Computed values

Compound; Symmetry; Method; Remark; Formation energy per atom [eV per atom]; expt.
Ga4Rh5Mo; #123; PET-OMAD-S (machine-learned potential); -; -0.6; -
GeW2O7; #15; r2SCAN+U+rVV10; -; -2.0; -
MgB4; Pnma; r2SCAN; -; -0.2; formation enthalpy = -105.02 kJ/mol (powder, 298.15 K, equilibrium pressure)
BeB2O4; P21/m; r2SCAN; -; -2.7; -
CdCl2-type CoCl2; R-3m; rev-vdW-DF2; -; -0.7; formation enthalpy = -312.5 kJ/mol (hexagonal, 298 K)
Na3Sr3AsSb2; P-62m; MS0; -; -0.9; -
ZrSn3Se8; Cm; r2SCAN+D3(BJ); -; -0.7; -
Ni9FeCr2; #123; r2SCAN; -; 0.0; -
Cu9AgAl2Ni3; #8; PBEsol; -; 0.0; -
AlCo; #166; MS2; doubtful: it includes the strain energy of another functional's geometry; -0.2; AlCo (CsCl type, Pm-3m): formation enthalpy = -26.4 kcal/mol
C10H12O8; #2; r2SCAN+rVV10; -; -0.5; -
BiPt9Mg2; #123; r2SCAN; -; -0.4; -
Cs3Na3As2; P3m1; SG4; -; -0.3; -
GaAuBa2P; #11; r2SCAN+rVV10; -; -0.9; -
ZrBa4O6; #167; r2SCAN0; -; -3.1; -
Pt6MnSc5; #71; r2SCAN; -; -1.2; -
OsBi2O6; #2; r2SCAN; -; -1.2; -
MgSc4Te4Se; R3m; r2SCAN+rVV10; -; -1.3; -
SnAg2Ni5; #139; PBEsol; -; 0.0; -
RbGdMnSe3; Cmcm; r2SCAN+rVV10; -; -1.6; -
ZnCa; #63; r2SCAN; -; -0.3; -
GdCa6KF16; #187; r2SCAN; -; -4.0; -
BiTiGeO6; P-31c; r2SCAN; -; -2.0; -
Zn3Se2Te; #9; r2SCAN+D4; -; -0.7; -